Calculated properties

## Rb3CsAg2Bi2 (Pm)
PBEsol results
average nearest-neighbor distance at the 14-coordinate Cs site: 4.035 Å